| compound | method | remark | result |
|---|---|---|---|
| trigonal Ge2As2Te5(0001)/cubic BaSnO3(100) interface | r2SCAN+rVV10 | - | separation work 0.48 J/m^2; minimum distance across the interface d_min 3.10 Å; interface dipole -0.62 eV |
| tetragonal Nb4O5(100)/tetragonal Ni2B(101) interface | r2SCAN+rVV10 | - | separation work 3.88 J/m^2; minimum distance across the interface d_min 1.89 Å; work function difference (Nb4O5 minus Ni2B) -0.69 eV |
| R-3m PdCoO2(01-12) on Fm-3m RbH(100) | r2SCAN+rVV10 | this method failed a lab check: work of separation | separation work 0.791 J/m^2 |
| monoclinic Bi2In4S9(100)/cubic ZnS(110) interface | r2SCAN+rVV10 | - | separation work 0.474 J/m^2; minimum distance across the interface d_min 2.28 Å; interface dipole -0.499 eV |